DFT results

At the DFT (r2SCAN) level, V₈Zn₂C₃N₃ (space group #164) shows an average V Bader charge of 1.41 e, an average Zn Bader charge of -0.53 e, an average C Bader charge of -1.69 e and an average N Bader charge of -1.71 e.
At the hybrid DFT (HSE06) level, Ba2SiGeN4 (space group I-4) shows a median photon energy hν for optical transitions of 8.445 eV and a mixing energy relative to BaSiN₂ and BaGeN₂ in the I-42d structure of 10.32 meV atom⁻¹.
According to DFT (r2SCAN), Na₂TlYF₈ (space group #47) has an electric field gradient V_zz at Y of 2.14 ×10²¹ V/m² and a η of the EFG at Y of 0.23.
At the DFT-PBEsol level, Sc₂Au₃Zn (space group #164) shows an average volume per atom of 17.7 A^3/atom.